Computed values

| compound | symmetry | case | method | result | lab value |
|---|---|---|---|---|---|
| C₈H₁₂N₂S₂Zn₂ | Cmc2₁ | - | r2SCAN+rVV10 shifted to the HSE06 gap | refractive index at 589 nm (along a) 2.03; refractive index at 589 nm (along b) 1.89; refractive index at 589 nm (along c) 2.04 | - |
| ZnPd₈Ca₃ | R3m | - | r2SCAN | reflectance (450 nm) 54 %; reflectance (550 nm) 56 %; reflectance (633 nm) 59 %; reflectance (650 nm) 61 % | - |
| MnFeO₄B | Pnma | - | HSE06 | electronic permittivity 4.43; refractive index 2.10; birefringence 0.051; reflectance below the gap 0.127; electronic polarisability 9.07 Å³ per formula unit | - |
| CoNi₂Rb₂S₄ | Fmmm | - | HSE06 | calculated band gap 2.19 eV | - |
| LiHSO₄ | P2₁/c | - | r2SCAN+rVV10 | energy above hull 0.0 meV/atom; cohesive energy 4.30 eV/atom; density 2.28 g/cm³ | density = 2.123 g/cm³ (286 K) |
| Fm-3m GeTe(100) on P63/mmc SrAgP(10-10) | - | - | r2SCAN+rVV10 with HSE06 band edges | valence offset (film less substrate) -0.302 eV; conduction offset (film less substrate) -0.963 eV | - |
| KGeF₃ | P2₁/m | - | r2SCAN+rVV10 | electron mass (along b) 1.0 m_e; electron mass (along a) 1.9 m_e | - |
| Ga₃MgLa₂ | Fmmm | - | r2SCAN | resistivity times mean free path along worst axis 32.0 ×10⁻¹⁶ Ω m²; spin polarisation of current 12 % | - |
| ZnMoNbTi | P4mm | - | PBEsol | bulk modulus 166 GPa | - |
| Sn₂Ni₉Hf | P4/mmm | - | r2SCAN | states at the Fermi level 0.34 per eV per atom | - |
| IrNiMoV | Pmmm | - | r2SCAN | electrons per atom (filled shells, V 3d) 3.9; band centre from the Fermi level (filled shells, V 3d) -2.10 eV; electrons per atom (filled shells, Mo 4d) 5.3; band centre from the Fermi level (filled shells, Mo 4d) -2.92 eV; electrons per atom (filled shells, Ni 3d) 8.7; band centre from the Fermi level (filled shells, Ni 3d) -2.25 eV | - |
| In2Te5(II) | C2/c | interstitial H | r2SCAN+rVV10, against HSE06's band edges | defect's deepest level, from the nearer band edge 0.46 eV; defect's donor level, below the conduction-band bottom 0.46 eV; defect's acceptor level, above the valence-band top 0.90 eV; formation energy of interstitial H⁺ at the valence-band top 0.67 eV | - |